Computed values

crystal, space group, system, theory, remark, result
monoclinic AcCe₅N₆, C2/m, -, r2SCAN meta-GGA, -, plasma frequency 2.57 eV; rms Fermi velocity 2.17 ×10⁵ m/s; resistivity times mean free path 23.3 ×10⁻¹⁶ Ω m²; lowest plasma frequency 2.49 eV; highest plasma frequency 2.63 eV; resistivity times mean free path along best axis 22.1 ×10⁻¹⁶ Ω m²
rhombohedral Au₂Pt₇La₃, R3̄m, -, r2SCAN meta-GGA, -, bulk modulus 158 GPa
monoclinic BeAs₂, C2/c, "Sn substitutional on As, on the 8f position with (x, y, z) = (0.24, 0.31, 0.25)", r2SCAN with HSE06 band edges, -, transition level above valence band (0/-1) 0.03 eV; transition level below conduction band (0/-1) 0.98 eV
monoclinic Zr₄N₅, C2/m, -, r2SCAN meta-GGA, -, plasma energy 2.8 eV; root mean square Fermi speed 0.41 ×10⁶ m/s; coupling weighted logarithmic mean phonon energy 34 meV; coupling weighted root mean square phonon energy 44 meV; lambda times mean square phonon energy 1300 meV²; phonon energy below which half of lambda lies 40 meV
cubic TaTi₃N, Pm3̄m, -, r2SCAN meta-GGA, -, states at the Fermi level per eV per atom of its element (Ti 3d) 0.50; states at the Fermi level per eV per atom of its element (Ta 5d) 0.60; states at the Fermi level per eV per atom of its element (N 2p) 0.019
monoclinic ZnAsF₅, C2/c, -, r2SCAN meta-GGA, -, r2SCAN gap without the coupling 5.29 eV
tetragonal ordered Cs₀.₅K₀.₅NaS, P4mm, -, r2SCAN+rVV10, -, energy above hull 25 meV/atom; cohesive energy 2.98 eV/atom; density 2.81 g/cm³
orthorhombic In₃AgCu₂Mg₆Ba₃, Fmm2, -, PET-OMAD-S (machine-learned potential), doubtful: it relaxed to a cell whose proportions differ from the given one's by over 8%, shear modulus (Hill average) 6.54 GPa; Young's modulus (Hill average) 18.49 GPa; highest zone-centre vibration of the computed cell 212.1 cm⁻¹; energy of mixing from BaMg2AgIn and BaMg2CuIn in the I4mm structure -0.037 meV/atom; Poisson's ratio (Hill average) 0.414; longitudinal speed of sound in a polycrystal 3.066 km/s
tetragonal Ge₂Cu₃ZnO₆, P4mm, -, r2SCAN+rVV10, doubtful, largest spin moment on one atom 0.263 μB
Ba3Si4, Immm, -, r2SCAN meta-GGA, -, unscreened plasma energy of free electrons 2.81 eV; least unscreened plasma energy over polarisations 1.72 eV; lowest plasmon 11.21 eV; sunlight absorbed by an opaque piece 57 %; daylight through a 10 nm film 43 %; width of hyperbolic range 0.00 eV
SrTiV2O8, C2/c, -, r2SCAN meta-GGA, -, nearest neighbours (V–O) 1.65 Å; nearest neighbours (Ti–O) 1.92 Å; nearest neighbours (Sr–O) 2.57 Å
orthorhombic Ti₆Ge₅, Ibam, "Ti 2p core electrons, reference: titanium, in space group 194", r2SCAN meta-GGA, -, binding energy from the Fermi level 453.85 eV; binding energy shift 0.05 eV; initial state part of the shift 0.08 eV; screening part of the shift -0.03 eV
BaSrCa2, F-43m, -, r2SCAN meta-GGA, -, elastic constant (C11) 18.5 GPa; elastic constant (C12) 10.7 GPa; elastic constant (C44) 14.7 GPa
monoclinic V₂Te₂O₉, P2₁/c, "Sb substitutional on Te, reduced coordinates (0.46, 0.22, 0.56), position 4e", HSE06 hybrid DFT, -, transition level above valence band (+1/-1) 1.13 eV; transition level below conduction band (+1/-1) 2.10 eV
"Fm-3m SrO(100) on Fm-3m TbN(100), fit 2", -, -, r2SCAN+rVV10, -, work of separation 0.560 J/m²; shortest distance across 2.33 Å; interface dipole -1.27 eV
triclinic Au₅AgFr₂S₄, P1̄, -, r2SCAN meta-GGA, -, transverse speed of sound in a polycrystal 0.860 km/s; elastic Debye temperature 91.00 K
cubic Pd₅AgSe₈, F4̄3m, -, r2SCAN meta-GGA, -, mean Bader charge (Ag) 0.31 e; mean Bader charge (Pd) 0.28 e; mean Bader charge (Se) -0.21 e
tetragonal CuBO₂, I4̄2d, F substitutional on O, HSE06 hybrid DFT, further charges may be stable, transition level above valence band (+1/-1) 2.38 eV; transition level below conduction band (+1/-1) 0.53 eV
hexagonal Fe₆MnP₄, P6̄m2, -, r2SCAN meta-GGA, -, magnetisation 1.21 T; spin polarisation at Fermi level -22 %
hexagonal IrRhCo₆, P6̄m2, -, r2SCAN meta-GGA, -, permittivity at 633 nm (ε1) -5.6; permittivity at 633 nm (ε2) 38
C16H6O8Pb2, C2/m, "S on O's site, site 8j at 0.2 0.19 0.79, in equilibrium with the phases into which the crystal would decompose", r2SCAN+rVV10 with HSE06 band edges, -, formation energy with Fermi level at valence band top (charge -1) 4.19 eV; formation energy with Fermi level at valence band top (charge -2) 8.39 eV
Ca4Al6CrO16, I-4, -, HSE06 hybrid DFT, -, electronic permittivity 2.56; refractive index 1.60; birefringence 0.003; reflectance below the gap 0.053; electronic polarisability 32.7 Å³ per formula unit
monoclinic AgGe₂As₃, Cc, conduction electrons, r2SCAN with spin–orbit coupling, "The undoped crystal's own electrons and holes change the coefficient by 10 μV/K or more up to 10²⁰ per cm³ at 300 K, up to 10²⁰ at 600 K and up to 10²⁰ at 900 K, and the second set's often at heavier doping and lower temperature too. Those values, of which some even have their sign reversed, hang on the overlap, and on giving electrons and holes the same relaxation time. r2SCAN can close a real gap. HSE06 gives these bands no gap", Seebeck coefficient at 600 K (doping 1e+18 per cm³) 8 μV/K; Seebeck coefficient at 600 K (doping 1e+19 per cm³) 6 μV/K; Seebeck coefficient at 600 K (doping 1e+20 per cm³) -18 μV/K; Seebeck coefficient at 600 K (doping 1e+21 per cm³) -50 μV/K
tetragonal SnPd₆La, P4/mmm, -, r2SCAN meta-GGA, -, permittivity at 633 nm (ε1) -2.0; permittivity at 633 nm (ε2) 25